DFT results

Q: What does DFT-r2SCAN give for Zr2CoZn (space group Amm2)?
A: The mean Bader charge (Zr) is 1.31 e, the mean Bader charge (Co) is -1.39 e and the mean Bader charge (Zn) is -1.24 e.

Task: estimate the DFT-r2SCAN result for holmium nickel germanide (Ho₂NiGe₆) (space group Amm2).
Answer: electrons per atom (filled shells, Ge 4p) 2.7 and band centre from the Fermi level (filled shells, Ge 4p) -3.43 eV